Computed values

Crystal & Symmetry & Method & Remark & Result \\
\hline
Na2ZrCl6 & P42/mnm & r²SCAN+rVV10 & - & total magnetic moment per formula unit 0.00 μB \\
MnAl & P4/mmm & BEEF-vdW & other calculations of this phase find no net moment & net moment per formula unit 1.89 μB \\
hexagonal CdNaAs & P6$_{3}$mc, hexagonal & r²SCAN+rVV10 & - & total magnetic moment 0.00 μB per formula unit \\
Sb2TeS2 & R3m & rev-vdW-DF2 & - & net moment 0.00 μB/formula unit \\
rhombohedral NiCoLa$_{2}$O$_{6}$ & R$\bar{3}$, rhombohedral & optB88-vdW & - & total spin moment 2.22 μB/formula unit \\
hexagonal VHfP & P$\bar{6}$2m, hexagonal & vdW-DF & - & total magnetic moment 0.95 μB per formula unit \\
rhombohedral NaTaB$_{2}$O$_{6}$ & R$\bar{3}$, rhombohedral & HSE06 & - & net moment 0.00 μB/formula unit \\
tetragonal MnPbO$_{4}$ & I4$_{1}$md, tetragonal & r²SCAN+U & - & magnetic moment 0.00 μB per formula unit \\
monoclinic sodium metasilicate & C2/m, monoclinic & r2SCAN & - & net moment per formula unit 0.00 μB \\
tetragonal PbMnSr & P4/nmm, tetragonal & PBEsol & not the ground state & total spin moment 4.13 μB/formula unit \\
A15 vanadium-gallium & - & rev-vdW-DF2 & - & total spin moment per formula unit 0.00 μB \\
cubic Ga$_{2}$Ti$_{6}$O & Fm$\bar{3}$m, cubic & r2SCAN & - & magnetic moment per formula unit 0.00 μB \\